Ba2Pd4SnBi3 (P-4m2) by r²SCAN+rVV10 -> maximum ρλ over the transport axes 42.0 ×10⁻¹⁶ Ω m²
Y4Al2P (C2/m) by r2SCAN meta-GGA -> maximum ρλ over the transport axes 40.5 ×10⁻¹⁶ Ω m², degree of spin polarization of the current 28 %
Ag3Al5 (Cm) by r2SCAN meta-GGA -> maximum ρλ over the transport axes 15.2 ×10⁻¹⁶ Ω m²
Fe2Pd6Ga (Fmmm) by r2SCAN meta-GGA -> maximum ρλ over the transport axes 14.7 ×10⁻¹⁶ Ω m², degree of spin polarization of the current 64 %
TiTaNb2C4 (P2/m) by r2SCAN meta-GGA -> maximum ρλ over the transport axes 9.49 ×10⁻¹⁶ Ω m²
Ta4Ge2C (Pbam) by r2SCAN meta-GGA -> maximum ρλ over the transport axes 23.6 ×10⁻¹⁶ Ω m²
BaMgAuSn2 (I-4m2) by r2SCAN meta-GGA -> maximum ρλ over the transport axes 27.5 ×10⁻¹⁶ Ω m²
BaAu3Ga (I4mm) by r2SCAN meta-GGA -> maximum ρλ over the transport axes 25.7 ×10⁻¹⁶ Ω m²
Sc3FeC4 (Immm) by r2SCAN meta-GGA -> maximum ρλ over the transport axes 44.8 ×10⁻¹⁶ Ω m²
V-phase Sc2AlSi2 by r2SCAN meta-GGA -> maximum ρλ over the transport axes 23.4 ×10⁻¹⁶ Ω m²
Y4PdSe3 (Cmmm) by r2SCAN meta-GGA -> maximum ρλ over the transport axes 31.4 ×10⁻¹⁶ Ω m²
La2Ni3As (Fmmm) by r2SCAN meta-GGA -> maximum ρλ over the transport axes 38.4 ×10⁻¹⁶ Ω m²
Ca2NiAl4Sn2 (I4/mmm) by r2SCAN meta-GGA -> maximum ρλ over the transport axes 56.5 ×10⁻¹⁶ Ω m²
Pd4Cu3Sb (Pmma) by r2SCAN meta-GGA -> maximum ρλ over the transport axes 17.1 ×10⁻¹⁶ Ω m²
Ca3PdSi3 (Cmcm) by r2SCAN meta-GGA -> maximum ρλ over the transport axes 106 ×10⁻¹⁶ Ω m²
Sr2Pd4GaAs3 (P-4m2) by r2SCAN meta-GGA -> maximum ρλ over the transport axes 24.1 ×10⁻¹⁶ Ω m²
LiPb2OsO6 (I4/m) by r2SCAN meta-GGA -> maximum ρλ over the transport axes 157 ×10⁻¹⁶ Ω m²
WTe2I (Pmmn) by r²SCAN+rVV10 -> maximum ρλ over the transport axes 278 ×10⁻¹⁶ Ω m²
CaAg2Al5 (Immm) by r2SCAN meta-GGA -> maximum ρλ over the transport axes 20.0 ×10⁻¹⁶ Ω m²
Fe7Ga (I4/mmm) by r2SCAN meta-GGA -> maximum ρλ over the transport axes 15.8 ×10⁻¹⁶ Ω m², degree of spin polarization of the current 76 %
Ba3InGa3 (C2/m) by r2SCAN meta-GGA -> maximum ρλ over the transport axes 60.5 ×10⁻¹⁶ Ω m², degree of spin polarization of the current 5 %
SrNiAl4 (Cmcm) by r2SCAN meta-GGA -> maximum ρλ over the transport axes 28.3 ×10⁻¹⁶ Ω m²
LaZrPd2Sb2 (P-3m1) by r2SCAN meta-GGA -> maximum ρλ over the transport axes 104 ×10⁻¹⁶ Ω m²
ordered In0.5Ga1.5Sn (Cmcm) by r2SCAN meta-GGA -> maximum ρλ over the transport axes 12.9 ×10⁻¹⁶ Ω m²
Pd5ZnAl6 (P2/m) by r2SCAN meta-GGA -> maximum ρλ over the transport axes 13.0 ×10⁻¹⁶ Ω m²
Ca3RuGa3Ge2 (P-62m) by r2SCAN meta-GGA -> maximum ρλ over the transport axes 27.2 ×10⁻¹⁶ Ω m²
AcPtAl4Si2 (P4/mmm) by r2SCAN meta-GGA -> maximum ρλ over the transport axes 48.1 ×10⁻¹⁶ Ω m²
Zr3Pd12In (P4/mmm) by r2SCAN meta-GGA -> maximum ρλ over the transport axes 66.4 ×10⁻¹⁶ Ω m²
WCr2B4 (Immm) by r2SCAN meta-GGA -> maximum ρλ over the transport axes 21.7 ×10⁻¹⁶ Ω m²
Ta3Nb2W4 (C2/m) by r2SCAN meta-GGA -> maximum ρλ over the transport axes 10.1 ×10⁻¹⁶ Ω m²
YSnTe (P4/nmm) by r²SCAN+rVV10 -> maximum ρλ over the transport axes 62.5 ×10⁻¹⁶ Ω m²
ScSi2 (scandium disilicide) (C2/m) by r2SCAN meta-GGA -> maximum ρλ over the transport axes 39.8 ×10⁻¹⁶ Ω m²